LMP (space group Pnma) by r2SCAN0 → conventional cell volume 296.0 Å³, number of atoms in the cell 28